Ga2CrS4 (No. 164) by rVV10 (remark: another spin order may be lower) → net moment 3.39 μB per formula unit
Sr3RhO5 (Pcca) by DFT (r2SCAN) (remark: the magnetic order is undecided) → magnetic moment per formula unit 1.00 μB